DFT results

TaMoCo4Ni2 (Amm2) by EAM (force field) → volume of the unit cell 194.4 Å³, number of formula units Z 2